Q: What does r²SCAN+rVV10 give for Ga$_4$Ba$_5$Te$_4$S$_7$ (Imm2)?
A: The occupied Te 5s band center relative to the valence band maximum is -10.46 eV, the n(Te 5p) per atom summed over filled states is 4.6, the occupied Te 5p band center relative to the valence band maximum is -1.79 eV, the n(S 3p) per atom summed over filled states is 5.1 and the occupied S 3p band center relative to the valence band maximum is -2.18 eV.

Task: estimate the r²SCAN+rVV10 result for UAuRbSe$_3$ (Cmcm).
Answer: occupied U 5f band center relative to the valence band maximum -0.68 eV, n(Se 4p) per atom summed over filled states 4.6 and occupied Se 4p band center relative to the valence band maximum -2.80 eV

Task: estimate the r²SCAN+rVV10 result for K2CaPbBr6 (P21/c).
Answer: occupied Br 4p band center relative to the valence band maximum -1.30 eV

Q: What does r²SCAN+rVV10 give for ScMnBa$_2$S$_5$ (Cmc2$_1$)?
A: The occupied S 3p band center relative to the valence band maximum is -2.16 eV.

Q: What does r2SCAN meta-GGA give for silver antimony sulfide (AgSbS$_2$) (Fdd2)?
A: The occupied S 3p band center relative to the valence band maximum is -3.61 eV.

Q: What does r²SCAN+rVV10 give for SnCdCu$_2$Te$_3$Se (Cm)?
A: The occupied Se 4p band center relative to the valence band maximum is -3.74 eV.

Q: What does r2SCAN meta-GGA give for Li2MnSnS4 (Pc)?
A: The occupied S 3p band center relative to the valence band maximum is -2.17 eV.

Q: What does r²SCAN+rVV10 give for Au$_2$Rb$_2$P$_2$S$_6$ (C2/m)?
A: The occupied S 3p band center relative to the valence band maximum is -2.58 eV.

Task: estimate the r²SCAN+rVV10 result for Tl2ZnCl4 (P21/m).
Answer: occupied Cl 3p band center relative to the valence band maximum -1.80 eV

Q: What does r2SCAN meta-GGA give for Rb2CeNi3S6 (Fmmm)?
A: The occupied Ni 3d band center relative to the valence band maximum is -1.45 eV, the n(S 3p) per atom summed over filled states is 4.7 and the occupied S 3p band center relative to the valence band maximum is -2.97 eV.

Q: What does r²SCAN+rVV10 give for Ag$_2$NaSbS$_4$ (I-42m)?
A: The occupied S 3p band center relative to the valence band maximum is -2.76 eV.

Task: estimate the r2SCAN meta-GGA result for UAg$_2$S$_3$ (C2/m).
Answer: occupied S 3p band center relative to the valence band maximum -3.34 eV